YCuPH (space group P4/nmm) was studied in r²SCAN, where its electrons per atom (filled shells, H 1s) equals 1.2 and its band centre from the Fermi level (filled shells, H 1s) equals -5.17 eV.